Computed values

Task: estimate the r2SCAN meta-GGA result for PdNi (space group Pmma, #51).
Answer: μ<sub>0M</sub> 0.53 T and spin polarization P at the Fermi energy -76 %

Q: What does r2SCAN+rVV10 give for Bi<sub>2</sub>SnCa<sub>2</sub> (space group P6<sub>3</sub>/mmc, #194)?
A: The spectral extent of optical hyperbolicity is 0.00 eV and the avg. Im ε<sub>inter</sub> for λ from 800 to 2500 nm is 28.

Q: What does HSE06 + spin-orbit coupling give for AlP/Al0.3125Ga0.6875As on GaAs(001)?
A: The band offset CBM(second layer) − CBM(first layer) is 0.585 eV, the band offset VBM(first layer) − VBM(second layer) is -0.753 eV, the calculated E<sub>g</sub>(first layer) is 1.89 eV and the calculated E<sub>g</sub>(second layer) is 1.72 eV.

Q: What does r2SCAN meta-GGA give for RbAsO2 (space group Pbcm)?
A: The incompressibility is 21 GPa.

Task: estimate the r2SCAN meta-GGA result for In<sub>4</sub>CuRh<sub>3</sub> (space group I4/mmm, #139).
Answer: atomic volume 16.5 Å^3/atom

Task: estimate the r2SCAN+U result for NiO<sub>2</sub> (space group R-3m, #166).
Answer: calculated energy band gap 1.72 eV

Q: What does mTASK give for TlAsSe2 (space group P21/c) (on the r2SCAN+rVV10 structure)?
A: The calculated direct gap E<sub>g</sub>^dir is 1.79 eV.

Q: What does r2SCAN meta-GGA give for Rh<sub>3</sub>La<sub>2</sub>As (space group R-3m, #166)?
A: The incompressibility is 132 GPa.

Q: What does DFT (PBEsol) give for the (110) surface of Ta2VFe (space group P4/mmm) (8.7 Å film)?
A: The work function φ is 4.61 eV.

Task: estimate the r2SCAN meta-GGA result for MnIr4Ga3 (space group Pmmm).
Answer: DOS at E<sub>F</sub> with SOC 0.19 per eV per atom

Q: What does r2SCAN meta-GGA give for ZrTb<sub>5</sub>N<sub>6</sub> (space group C2/m, #12)?
A: The incompressibility is 186 GPa.

Task: estimate the r2SCAN meta-GGA result for ZrHfON<sub>2</sub> (space group I4mm, #107) (T = 300 K).
Answer: phonon frequency at which cumulative κ<sub>lat</sub> reaches 50% of the total 54 1/cm and phonon frequency at which cumulative κ<sub>lat</sub> reaches 90% of the total 258 1/cm

Task: estimate the HSE06 hybrid DFT result for the S<sub>C</sub>-V<sub>Si</sub> associate in 4H-SiC (space group P6<sub>3</sub>mc, #186) (remark: S_C–v_Si can rearrange into a lower defect; shallow levels aren't counted).
Answer: most positive stable charge state 1 e and lowest charge at which the defect is stable -2 e

Q: What does r2SCAN meta-GGA give for In<sub>2</sub>RhLa<sub>6</sub> (space group P-62m, #189)?
A: The orbital-resolved DOS at E<sub>F</sub> for La 5d (eV⁻¹ per La atom) is 1.12, the orbital-resolved DOS at E<sub>F</sub> for La 4f (eV⁻¹ per La atom) is 0.11, the orbital-resolved DOS at E<sub>F</sub> for Rh 4d (eV⁻¹ per Rh atom) is 0.22, the orbital-resolved DOS at E<sub>F</sub> for In 5s (eV⁻¹ per In atom) is 0.041 and the orbital-resolved DOS at E<sub>F</sub> for In 5p (eV⁻¹ per In atom) is 0.58.

Task: estimate the r2SCAN meta-GGA result for the ordered Hf<sub>0.5</sub>Zr<sub>0.5</sub>Ga(110) surface (space group I4<sub>1</sub>md, #109) (8.1 Å slab).
Answer: density of states within about 0.2 eV of the Fermi energy 0.768 states/eV per atom

Q: What does r2SCAN with HSE06 band edges give for Sr vacancy in Sr3BN3 (space group P4/mmm) (site 2h at 0.5 0.5 0.29, in the growth that favours it most)?
A: The energy of formation for net charge 0 with the electron chemical potential at the VBM is 3.20 eV, the energy of formation for net charge -1 with the electron chemical potential at the VBM is 3.23 eV and the energy of formation for net charge -2 with the electron chemical potential at the VBM is 3.35 eV.